AlInAg₂Zn₂Zr₂ (space group P4̄m2)
functional: r2SCAN+SOC
volume of the conventional unit cell (8 atoms): 143.7 Å³

TiGe₂O₆ (space group C2)
functional: LDA
conventional cell volume (18 atoms): 251.7 Å³
volume per atom: 13.98 Å³

AlSc₄N₅ (space group R3̄m)
functional: MACE-MPA-0 (machine-learned potential)
unit-cell volume (hexagonal axes): 326.9 Å³
number of atoms in the cell: 30

BiGaO3 (space group I4/mcm)
functional: MACE-MPA-0 (machine-learned potential)
unit-cell volume: 239.6 Å³
number of atoms in the cell: 20